DFT results

[HSE06+D3(BJ)] VMoWReSe8 in Pmm2: conventional cell volume (12 atoms) = 218.9 Å³
[r2SCAN] hexagonal titanium rhenium silicide TiReSi in No. 189: unit cell volume (9 atoms) = 128.4 Å³
[HSE06] CdSnTe2 in R-3m: cell volume V (hexagonal axes, Z = 6) = 719.0 Å³
[r2SCAN] orthorhombic GaTeCl in No. 58: cell volume (Z = 4) = 362.2 Å³, volume per atom = 30.18 Å³
[r2SCAN] gray antimony (Sb): unit cell volume (hexagonal axes) = 187.7 Å³, number of atoms in the cell = 6
[HSE06+D3] orthorhombic cesium lead bromide (CsPbBr3) in No. 62: volume of the unit cell = 723.4 Å³, number of atoms in the cell = 20
[r2SCAN] rhombohedral titanium platinum nickel germanide Ti4Pt3NiGe4 in No. 160: volume of the conventional unit cell (hexagonal axes) = 608.6 Å³, number of formula units Z = 3
[r2SCAN] tetragonal praseodymium rhodium germanide PrRhGe3 in No. 107: volume of the unit cell = 195.8 Å³, number of atoms in the cell = 10, volume per atom = 19.58 Å³